Simulation summary

Calculations on Pb2Ru [No. 140] (at 1.5 GPa) with r²SCAN+SOC yield a density of states within about 0.2 eV of the Fermi energy of 0.811 states/eV per atom.
With HSE06+SOC, we obtain for free holes in ordered Mg0.5Cd0.5GeAs2 [No. 82] a peak thermoelectric power factor per relaxation time at 300 K of 7.6 ×10¹⁰ W/(m K² s), a peak thermoelectric power factor per relaxation time at 600 K of 26 ×10¹⁰ W/(m K² s) and a peak thermoelectric power factor per relaxation time at 900 K of 48 ×10¹⁰ W/(m K² s).